Crystal & Space group & Functional & Average Fe Bader charge [e] & Average Sn Bader charge [e] & Average O Bader charge [e] & Average H Bader charge [e] & Average F Bader charge [e] \\
\hline
FeSnF6·6H2O & R-3 & r²SCAN+U+rVV10 & 1.58 & 2.84 & -1.26 & 0.64 & -0.76 \\